Computed values

Within r²SCAN+rVV10 with HSE06 band edges, monolayer WSi2N4 in contact with TaS2 (remark: this method failed a lab check: a barrier's change between two contacts, against spectra) is found to have an electron Schottky barrier of 2.37 eV and a hole Schottky barrier of 0.324 eV.